Formula & Space group & Theory & Remark & Result \\
\hline
BeMg3S3Se & R3m & PBEsol & - & conventional cell volume (hexagonal axes, 24 atoms) 508.7 Å³; volume per atom 21.20 Å³ \\
Bi3(TeO6)(BO3) & P63 & r2SCAN & - & cell volume V (28 atoms) 393.7 Å³ \\
platinum zinc antimonide (Pt₃Zn₂Sb) & No. 164 & HSE06 & doubtful: it relaxed to a cell whose proportions differ from the given one's by over 8% & unit cell volume 96.01 Å³; number of formula units Z 1 \\
NaIrTe2 & R-3m & r2SCAN & - & volume of the unit cell (hexagonal axes) 305.8 Å³; number of formula units Z 3 \\